Calculated properties

the study of adsorption in the RPA (on RPBE's orbitals and r2SCAN+rVV10's structures) predicts that a (001)-oriented surface of Ba₃In₂O₆ (I4/mmm, No. 139) (sites: 1) has a RPA adsorption energy of CO of 0.22 eV.